At the HSE06 with spin–orbit coupling level, hole carriers in tetragonal Zn3WN4 in I-42m, No. 121 shows a Seebeck coefficient at 900 K (doping 1e+18 per cm³) of 811 μV/K, a Seebeck coefficient at 900 K (doping 1e+19 per cm³) of 612 μV/K, a Seebeck coefficient at 900 K (doping 1e+20 per cm³) of 414 μV/K and a Seebeck coefficient at 900 K (doping 1e+21 per cm³) of 221 μV/K. At the HSE06 with spin–orbit coupling level, n-type carriers in monoclinic Au2HfTe3 in C2/m, No. 12 shows a Seebeck coefficient at 900 K (doping 1e+18 per cm³) of -164 μV/K, a Seebeck coefficient at 900 K (doping 1e+19 per cm³) of -447 μV/K, a Seebeck coefficient at 900 K (doping 1e+20 per cm³) of -307 μV/K and a Seebeck coefficient at 900 K (doping 1e+21 per cm³) of -115 μV/K. According to HSE06 with spin–orbit coupling, n-type carriers in monoclinic PdGeO4 in C2/m, No. 12 has a Seebeck coefficient at 900 K (doping 1e+18 per cm³) of -740 μV/K, a Seebeck coefficient at 900 K (doping 1e+19 per cm³) of -542 μV/K, a Seebeck coefficient at 900 K (doping 1e+20 per cm³) of -346 μV/K and a Seebeck coefficient at 900 K (doping 1e+21 per cm³) of -172 μV/K. At the r2SCAN with spin–orbit coupling level, n-type carriers in monoclinic Ba2CaIn2As4 in C2/m, No. 12 (remark: The undoped crystal's own electrons and holes change the coefficient by 10 μV/K or more up to 10¹⁸ per cm³ at 600 K and up to 10¹⁹ at 900 K, and the second set's often at heavier doping and lower temperature too. Those values hang on the gap, and on giving electrons and holes the same relaxation time. r2SCAN usually makes a gap too narrow. HSE06 gives these bands a gap of 0.76 eV) shows a Seebeck coefficient at 900 K (doping 1e+18 per cm³) of -144 μV/K, a Seebeck coefficient at 900 K (doping 1e+19 per cm³) of -269 μV/K, a Seebeck coefficient at 900 K (doping 1e+20 per cm³) of -200 μV/K and a Seebeck coefficient at 900 K (doping 1e+21 per cm³) of -57 μV/K. According to r2SCAN with spin–orbit coupling, hole carriers in sulvanite copper niobium selenide has a Seebeck coefficient at 900 K (doping 1e+18 per cm³) of 734 μV/K, a Seebeck coefficient at 900 K (doping 1e+19 per cm³) of 538 μV/K, a Seebeck coefficient at 900 K (doping 1e+20 per cm³) of 342 μV/K and a Seebeck coefficient at 900 K (doping 1e+21 per cm³) of 165 μV/K. According to HSE06 with spin–orbit coupling, n-type carriers in monoclinic AgCdInSe3 in Cm, No. 8 has a Seebeck coefficient at 900 K (doping 1e+18 per cm³) of -327 μV/K and a Seebeck coefficient at 900 K (doping 1e+19 per cm³) of -173 μV/K. According to HSE06 with spin–orbit coupling, hole carriers in calcium ferrite-type CaAl2O4 in Pnma, No. 62 has a Seebeck coefficient at 900 K (doping 1e+18 per cm³) of 785 μV/K, a Seebeck coefficient at 900 K (doping 1e+19 per cm³) of 586 μV/K, a Seebeck coefficient at 900 K (doping 1e+20 per cm³) of 389 μV/K and a Seebeck coefficient at 900 K (doping 1e+21 per cm³) of 203 μV/K. At the HSE06 with spin–orbit coupling level, electrons in Na2SnO3 in C2/c shows a Seebeck coefficient at 900 K (doping 1e+18 per cm³) of -502 μV/K, a Seebeck coefficient at 900 K (doping 1e+19 per cm³) of -306 μV/K and a Seebeck coefficient at 900 K (doping 1e+20 per cm³) of -131 μV/K. At the r2SCAN with spin–orbit coupling level, hole carriers in tetragonal TbRhSi3 in I4mm, No. 107 (remark: The undoped crystal's own electrons and holes change the coefficient by 10 μV/K or more up to 10²¹ per cm³ at 300 K, up to 10²¹ at 600 K and up to 10²¹ at 900 K, and the second set's often at heavier doping and lower temperature too. Those values hang on the overlap, and on giving electrons and holes the same relaxation time. In the DFT code and without spin-orbit coupling, HSE06 gives these bands no gap) shows a Seebeck coefficient at 900 K (doping 1e+18 per cm³) of 5 μV/K, a Seebeck coefficient at 900 K (doping 1e+19 per cm³) of 5 μV/K, a Seebeck coefficient at 900 K (doping 1e+20 per cm³) of 5 μV/K and a Seebeck coefficient at 900 K (doping 1e+21 per cm³) of 5 μV/K. According to HSE06 with spin–orbit coupling, electrons in HgCdSeS in R3m has a Seebeck coefficient at 900 K (doping 1e+18 per cm³) of -292 μV/K and a Seebeck coefficient at 900 K (doping 1e+19 per cm³) of -150 μV/K. According to r2SCAN with spin–orbit coupling, hole carriers in perovskite YGaO3 has a Seebeck coefficient at 900 K (doping 1e+18 per cm³) of 904 μV/K, a Seebeck coefficient at 900 K (doping 1e+19 per cm³) of 706 μV/K, a Seebeck coefficient at 900 K (doping 1e+20 per cm³) of 508 μV/K and a Seebeck coefficient at 900 K (doping 1e+21 per cm³) of 311 μV/K. According to HSE06 with spin–orbit coupling, hole carriers in rhombohedral AlTa3(PO4)6 in R3, No. 146 (remark: The holes are so heavy that they may hop rather than move in bands, which the calculation assumes) has a Seebeck coefficient at 900 K (doping 1e+18 per cm³) of 814 μV/K, a Seebeck coefficient at 900 K (doping 1e+19 per cm³) of 616 μV/K, a Seebeck coefficient at 900 K (doping 1e+20 per cm³) of 417 μV/K and a Seebeck coefficient at 900 K (doping 1e+21 per cm³) of 218 μV/K. According to HSE06 with spin–orbit coupling, n-type carriers in orthorhombic Ba3SnO4 in Pmn21, No. 31 has a Seebeck coefficient at 900 K (doping 1e+18 per cm³) of -718 μV/K, a Seebeck coefficient at 900 K (doping 1e+19 per cm³) of -520 μV/K, a Seebeck coefficient at 900 K (doping 1e+20 per cm³) of -324 μV/K and a Seebeck coefficient at 900 K (doping 1e+21 per cm³) of -142 μV/K. At the r2SCAN with spin–orbit coupling level, hole carriers in monoclinic C4H8BNaO4 in C2/c, No. 15 shows a Seebeck coefficient at 900 K (doping 1e+18 per cm³) of 758 μV/K, a Seebeck coefficient at 900 K (doping 1e+19 per cm³) of 559 μV/K, a Seebeck coefficient at 900 K (doping 1e+20 per cm³) of 360 μV/K and a Seebeck coefficient at 900 K (doping 1e+21 per cm³) of 158 μV/K. At the HSE06 with spin–orbit coupling level, hole carriers in monoclinic AgP3Se6 in C2, No. 5 shows a Seebeck coefficient at 900 K (doping 1e+18 per cm³) of 609 μV/K, a Seebeck coefficient at 900 K (doping 1e+19 per cm³) of 412 μV/K, a Seebeck coefficient at 900 K (doping 1e+20 per cm³) of 226 μV/K and a Seebeck coefficient at 900 K (doping 1e+21 per cm³) of 88 μV/K. According to r2SCAN with spin–orbit coupling, hole carriers in tetragonal CsSn2Cl5 in I4/mcm, No. 140 has a Seebeck coefficient at 900 K (doping 1e+18 per cm³) of 784 μV/K, a Seebeck coefficient at 900 K (doping 1e+19 per cm³) of 586 μV/K, a Seebeck coefficient at 900 K (doping 1e+20 per cm³) of 387 μV/K and a Seebeck coefficient at 900 K (doping 1e+21 per cm³) of 188 μV/K.